DFT results

[r2SCAN] SnRuS [P21/c], (010) surface, ending in SnS over Ru: Δz of surface Sn (positive away from the slab center) = -0.35 Å, Δz of surface S (positive away from the slab center) = 0.08 Å
[r2SCAN] (001) Ni2HfSi2 surface [I4/mmm, no. 139], outermost layer a half layer of Hf, subsurface Si: Δz of surface Hf (positive away from the slab center) = -0.44 Å
[r2SCAN+rVV10] (110) SnGa2MgAs4 surface [I-42m, no. 121], outermost layer a half layer of Ga2As2, subsurface MgSnAs2: Δz of surface Ga (positive away from the slab center) = -0.94 Å, Δz of surface As (positive away from the slab center) = 0.02 Å
[r2SCAN] NdCo2B2 [I4/mmm], (101) surface, ending in B over Co: Δz of surface B (positive away from the slab center) = -0.13 Å